First-principles data

rhombohedral VIn₃O₆ (R3̄, rhombohedral)
functional: r2SCAN+U
energy above the convex hull: 31 meV atom⁻¹
volumetric mass density: 6.58 g/cm^3

orthorhombic VCa₂O₄ (Pbam, orthorhombic)
functional: r2SCAN+U
energy above the convex hull: 24 meV atom⁻¹
volumetric mass density: 3.89 g/cm^3

K2AmCl8 (C2/m)
functional: r2SCAN+rVV10
energy above the convex hull: 72 meV atom⁻¹
cohesive energy Ec: 3.10 eV per atom
volumetric mass density: 2.90 g/cm^3
formation energy with SOC: -1.767 eV per atom

tetragonal AlYCaO₄ (I4mm, tetragonal)
functional: r²SCAN
energy above the convex hull: 16 meV atom⁻¹
cohesive energy Ec: 6.52 eV per atom
volumetric mass density: 4.67 g/cm^3

tetragonal BaLi₂CsCl₅ (P4/mmm, tetragonal)
functional: r2SCAN+rVV10
energy above the convex hull: 4 meV atom⁻¹
cohesive energy Ec: 3.89 eV per atom
volumetric mass density: 3.24 g/cm^3

trigonal Cd₂CaAs₂ (P3̄m1, trigonal)
functional: r²SCAN
energy above the convex hull: 0.0 meV atom⁻¹
cohesive energy Ec: 2.74 eV per atom
volumetric mass density: 5.69 g/cm^3
experimental value: density 5.74 g/cm³ (CaAl2Si2 type, X-ray density, X-ray diffraction)

monoclinic Pt₂Sc₂SbAs (Pm, monoclinic)
functional: r²SCAN
energy above the convex hull: 23 meV atom⁻¹
cohesive energy Ec: 5.40 eV per atom
volumetric mass density: 9.22 g/cm^3
formation energy with SOC: -1.250 eV per atom

monoclinic C₁₂H₁₄AgN₃O₃S (Pc, monoclinic)
functional: r2SCAN+rVV10
energy above the convex hull: 204 meV atom⁻¹
cohesive energy Ec: 4.76 eV per atom
volumetric mass density: 2.02 g/cm^3

tetragonal NaNdSe₂O₈ (I4̄m2, tetragonal)
functional: r²SCAN
remark: 4f levels left out
energy above the convex hull: 0.0 meV atom⁻¹
volumetric mass density: 4.46 g/cm^3

K2TlGaCl4 (P2/m)
functional: r2SCAN+rVV10
energy above the convex hull: 106 meV atom⁻¹
cohesive energy Ec: 3.16 eV per atom
volumetric mass density: 3.41 g/cm^3
formation energy with SOC: -1.581 eV per atom

orthorhombic ReKRbH₉ (Pnma, orthorhombic)
functional: r²SCAN
energy above the convex hull: 10 meV atom⁻¹
cohesive energy Ec: 2.83 eV per atom
volumetric mass density: 3.40 g/cm^3
formation energy with SOC: -0.306 eV per atom

rhombohedral ThMnBa₃S₆ (R3̄c, rhombohedral)
functional: r2SCAN+rVV10
energy above the convex hull: 1 meV atom⁻¹
cohesive energy Ec: 5.40 eV per atom
volumetric mass density: 5.07 g/cm^3
formation energy with SOC: -2.219 eV per atom

rhombohedral Np₃CmO₈ (R3̄m, rhombohedral)
functional: r²SCAN
energy above the convex hull: 15 meV atom⁻¹
cohesive energy Ec: 6.88 eV per atom
volumetric mass density: 11.29 g/cm^3
total moment μ_tot: 15 μB per formula unit
formation energy with SOC: -3.588 eV per atom

tetragonal ZnPmSbO (P4/nmm, tetragonal)
functional: r²SCAN
remark: 4f levels left out
energy above the convex hull: 0.0 meV atom⁻¹
volumetric mass density: 7.05 g/cm^3
formation energy with SOC: -1.853 eV per atom

SrMnCl4 (I41/amd)
functional: r2SCAN+U+rVV10
energy above the convex hull: 77 meV atom⁻¹
volumetric mass density: 2.65 g/cm^3

triclinic C₁₆H₂₄N₆O₂₂ (P1̄, triclinic)
functional: r2SCAN+rVV10
energy above the convex hull: 148 meV atom⁻¹
cohesive energy Ec: 4.75 eV per atom
volumetric mass density: 1.86 g/cm^3

CsMgZn3As2P (Pmm2)
functional: r²SCAN
energy above the convex hull: 6 meV atom⁻¹
cohesive energy Ec: 2.51 eV per atom
volumetric mass density: 4.74 g/cm^3

triclinic C₁₀H₈O₄ (P1̄, triclinic)
functional: r2SCAN+rVV10
energy above the convex hull: 206 meV atom⁻¹
cohesive energy Ec: 5.25 eV per atom
volumetric mass density: 1.67 g/cm^3

triclinic FrAmSe₂O₈ (P1̄, triclinic)
functional: r²SCAN
energy above the convex hull: 0.0 meV atom⁻¹
volumetric mass density: 5.12 g/cm^3
formation energy with SOC: -1.542 eV per atom

monoclinic GeAs (C2/m, monoclinic)
functional: r2SCAN+rVV10
energy above the convex hull: 0.0 meV atom⁻¹
cohesive energy Ec: 3.62 eV per atom
volumetric mass density: 5.19 g/cm^3
experimental value: density 5.37 g/cm³ (SiAs type, directly measured density)

ZnNiPdO4 (Imma)
functional: r2SCAN+U
energy above the convex hull: 0.0 meV atom⁻¹
volumetric mass density: 6.48 g/cm^3

orthorhombic ScSeO₃Br (Pnma, orthorhombic)
functional: r²SCAN
energy above the convex hull: 0.0 meV atom⁻¹
cohesive energy Ec: 4.73 eV per atom
volumetric mass density: 4.09 g/cm^3

monoclinic RuInI₆ (C2, monoclinic)
functional: r2SCAN+rVV10
energy above the convex hull: 2 meV atom⁻¹
cohesive energy Ec: 2.63 eV per atom
volumetric mass density: 5.60 g/cm^3
formation energy with SOC: -0.367 eV per atom

monoclinic La₂OS₂ (P2₁/c, monoclinic)
functional: r²SCAN
energy above the convex hull: 0.0 meV atom⁻¹
cohesive energy Ec: 6.32 eV per atom
volumetric mass density: 5.22 g/cm^3

orthorhombic ScCuSrS₃ (Cmcm, orthorhombic)
functional: r²SCAN
energy above the convex hull: 0.0 meV atom⁻¹
cohesive energy Ec: 4.96 eV per atom
volumetric mass density: 4.03 g/cm^3

TlCoZrS3 (P21/m)
functional: r²SCAN
energy above the convex hull: 0.0 meV atom⁻¹
cohesive energy Ec: 4.70 eV per atom
volumetric mass density: 5.52 g/cm^3
formation energy with SOC: -1.110 eV per atom

monoclinic C₁₃H₁₈N₂O₅ (P2₁, monoclinic)
functional: r2SCAN+rVV10
energy above the convex hull: 205 meV atom⁻¹
cohesive energy Ec: 4.68 eV per atom
volumetric mass density: 1.47 g/cm^3

monoclinic CaRaBr₄ (P2/c, monoclinic)
functional: r2SCAN+rVV10
energy above the convex hull: 31 meV atom⁻¹
cohesive energy Ec: 4.01 eV per atom
volumetric mass density: 4.47 g/cm^3
formation energy with SOC: -2.369 eV per atom

triclinic AuTl₂AsBr₆ (P1, triclinic)
functional: r2SCAN+rVV10
energy above the convex hull: 34 meV atom⁻¹
cohesive energy Ec: 2.62 eV per atom
volumetric mass density: 6.23 g/cm^3
formation energy with SOC: -0.536 eV per atom

NaAmNb4O12 (I4/mmm)
functional: r²SCAN
energy above the convex hull: 58 meV atom⁻¹
cohesive energy Ec: 6.41 eV per atom
volumetric mass density: 5.68 g/cm^3
formation energy with SOC: -2.906 eV per atom

monoclinic MgH₂S₂O₈ (P2₁/c, monoclinic)
functional: r²SCAN
energy above the convex hull: 0.0 meV atom⁻¹
cohesive energy Ec: 4.34 eV per atom
volumetric mass density: 2.48 g/cm^3

orthorhombic Dy₂SiO₄Se (Pbcm, orthorhombic)
functional: r²SCAN
remark: 4f levels left out
energy above the convex hull: 0.0 meV atom⁻¹
volumetric mass density: 7.37 g/cm^3
experimental value: density 7.25 g/cm³ (orthorhombic, calculated from lattice parameters, X-ray)